[rigid-ion Morse (force field)] SnSrBaO4 (Cmcm): cell volume V = 440.1 Å³, number of formula units Z = 4
[optB86b-vdW] double perovskite WMgBa2O6 (Fm-3m): cell volume V = 533.6 Å³, number of atoms in the cell = 40